Task: estimate the DFT-PBEsol result for tetragonal Ta2Ge3 (No. 139).
Answer: c-axis resistivity–mean free path product 9.798 10⁻¹⁶ Ω m²

Q: What does DFT-r2SCAN give for tetragonal MgTi2Mo (No. 123)?
A: The c-axis resistivity–mean free path product is 18.13 10⁻¹⁶ Ω m².

Task: estimate the DFT-r2SCAN result for trigonal Hf3ZrAl2 (No. 164) (lattice parameters set to Hf3NbAl2 values).
Answer: c-axis resistivity–mean free path product 9.050 10⁻¹⁶ Ω m²